Q: What does DFT-r2SCAN give for Zr3Nb6Ge2C7 [P-3m1]?
A: The net moment per formula unit is 0.00 μB.